Calculated properties

crystal	space group	functional	calculated band-gap energy [eV]
BaMgPt2Si	I-4m2, No. 119	SCAN	0.00
Ru2GeSb	Pmc2_1, No. 26	r²SCAN	0.00
Ni2In2O5	C2/c, No. 15	r²SCAN+U	1.66
BaSrPF	P4/nmm	r²SCANh	2.21